compound	symmetry	functional	result
gadolinium silicide (Gd5Si3)	P6_3/mcm	r2SCAN meta-GGA	conventional cell volume (Z = 2) 409.0 Å³; volume per atom 25.56 Å³
TiMoCN	R3m	DFT (PBE)	conventional cell volume (hexagonal axes) 120.7 Å³; number of atoms in the cell 12
CdHgSiSe4	I-4	r2SCAN meta-GGA	conventional cell volume (Z = 2) 371.0 Å³; volume per atom 26.50 Å³
AlIn6As2Sb5	Cm	SevenNet-0 (machine-learned potential)	conventional cell volume (Z = 2) 935.0 Å³
DyCrO3	Pnma	r2SCAN+U	conventional cell volume 218.2 Å³; number of formula units Z 4; volume per atom 10.91 Å³
ZnCd3S2Se2	P3m1	MACE-MPA-0 (machine-learned potential)	conventional cell volume 212.6 Å³; number of formula units Z 1
CoFe intermetallic	Pm-3m	DFT (PBE)	conventional cell volume (2 atoms) 22.97 Å³
indium aluminum nitride (In4AlN5)	R3m	BEEF-vdW	conventional cell volume (hexagonal axes) 454.2 Å³; number of formula units Z 3; volume per atom 15.14 Å³
cobalt nickel ruthenium silicide (Co6NiRuSi16)	Fm-3m	DFT (PBEsol)	conventional cell volume (Z = 4) 1240 Å³
calcium technetium oxide (CaTcO3)	Pm-3m	r2SCAN meta-GGA	conventional cell volume 60.10 Å³; number of formula units Z 1
Sb4GaNAs4	I-4	HSE06 hybrid DFT	conventional cell volume 486.3 Å³; number of atoms in the cell 20
FePt3Be2 intermetallic	P4/mmm	r2SCAN meta-GGA	conventional cell volume 73.20 Å³; number of atoms in the cell 6